{"formula": "W2AlSi3", "sg": "P4mm", "xc": "SCAN", "unit-cell volume [Å³]": 82.24, "number of formula units Z": 1}
{"formula": "Zr4ZnGaN2", "sg": "P-6m2", "xc": "DFT (r2SCAN)", "unit-cell volume [Å³]": 129.4, "number of formula units Z": 1, "volume per atom [Å³]": 16.18}
{"formula": "α-cristobalite SiO2", "sg": "P41212", "xc": "PET-OMAD-S (machine-learned potential)", "conventional cell volume [Å³]": 178.2, "number of formula units Z": 4}
{"formula": "Cs2Hg3Ti2S8", "sg": "P-1", "xc": "r²SCAN+rVV10", "unit cell volume [Å³]": 414.6, "number of formula units Z": 1}
{"formula": "La2HfSeS4", "sg": "Pmc2_1", "xc": "r²SCAN+rVV10", "conventional cell volume [Å³]": 366.7, "number of formula units Z": 2}
{"formula": "GeSi2O6", "sg": "P3_2", "xc": "DFT (r2SCAN)", "unit cell volume (27 atoms) [Å³]": 349.6}
{"formula": "AlB2-type ScB2", "xc": "DFT (r2SCAN)", "unit cell volume [Å³]": 30.15, "number of formula units Z": 1}
{"formula": "LaSi2", "sg": "P6/mmm", "xc": "DFT (r2SCAN)", "cell volume [Å³]": 65.10, "number of atoms in the cell": 3}